DFT results

At the PBEsol level, BaSrNiSbO6 in F-43m shows a unit cell volume of 495.7 Å³, a number of formula units Z of 4 and a volume per atom of 12.39 Å³.